DFT results

Calculations on Mg$_{4}$AuIn [Pmmm] with DFT (r2SCAN) yield a calculated band gap with spin-orbit coupling of 0.00 eV. With hybrid DFT (HSE06), we obtain for a random alloy of YNiSb0.257Bi0.743 [F-43m] a calculated band gap with spin-orbit coupling of 0.27 eV and a calculated gap bowing of 0.01 eV. With DFT (r2SCAN), we obtain for Hf$_{6}$MoAl [I4/mmm] a calculated band gap with spin-orbit coupling of 0.00 eV. Calculations on AcMgHgH [P4/nmm] with DFT (r2SCAN) yield a calculated band gap with spin-orbit coupling of 0.00 eV. With DFT (r2SCAN), we obtain for LaY$_{2}$Mg$_{3}$Rh$_{2}$Pt [Amm2] a calculated band gap with spin-orbit coupling of 0.00 eV. With DFT (r2SCAN), we obtain for Hf3Zr2Rh3 [Immm] a calculated band gap with spin-orbit coupling of 0.00 eV. Calculations on ZrIrGa [Pnma] with DFT (r2SCAN) yield a calculated band gap with spin-orbit coupling of 0.00 eV. With DFT (r2SCAN), we obtain for Ni2Pt3Ag [P-3m1] a calculated band gap with spin-orbit coupling of 0.00 eV. With DFT (r2SCAN), we obtain for Mn$_{2}$Pt$_{6}$B [Fm-3m] a calculated band gap with spin-orbit coupling of 0.00 eV. With DFT (r2SCAN), we obtain for Zr4FeAu [P4/mcc] a calculated band gap with spin-orbit coupling of 0.00 eV. Calculations on PdPt$_{2}$Se$_{4}$ [Fd-3m] with hybrid DFT (HSE06) yield a calculated band gap with spin-orbit coupling of 0.00 eV. With hybrid DFT (HSE06), we obtain for Ca4Sn3GeN8 [R-3m] a calculated band gap with spin-orbit coupling of 2.56 eV. With DFT (r2SCAN), we obtain for La2HfRh4Ge3 [P-4m2] a calculated band gap with spin-orbit coupling of 0.00 eV. With DFT (r2SCAN), we obtain for Co$_{7}$Ir [Fm-3m] a calculated band gap with spin-orbit coupling of 0.00 eV. Calculations on YScPtCu [Amm2] with DFT (r2SCAN) yield a calculated band gap with spin-orbit coupling of 0.00 eV. Calculations on a configurationally random alloy of Ti$_{0.95}$Hf$_{0.05}$O$_{2}$ [Pbca] with hybrid DFT (HSE06) yield a calculated band gap with spin-orbit coupling of 3.91 eV and a calculated gap bowing of 1.33 eV.